CaPd2Ga3 (space group P6/mmm)
functional: DFT (r2SCAN)
energy above the convex hull: 16 meV/atom
E_coh: 3.83 eV per atom
density of states at the Fermi level: 0.34 per eV per atom
γ_bare: 4.86 mJ/(mol K²)
mass density: 7.17 g cm⁻³

Y4ZrCo5 (space group P4/mmm, no. 123)
functional: DFT (r2SCAN)
energy above the convex hull: 17 meV/atom
E_coh: 4.72 eV per atom
density of states at the Fermi level: 0.43 per eV per atom
γ_bare: 10.0 mJ/(mol K²)
mass density: 6.56 g cm⁻³